Within r2SCAN+rVV10, trigonal SbSiI7 (P-3) is found to have a total spin moment per formula unit of 0.00 μB. CaAuP (P63/mmc) was studied in PBE, where its total spin moment per formula unit equals 0.00 μB.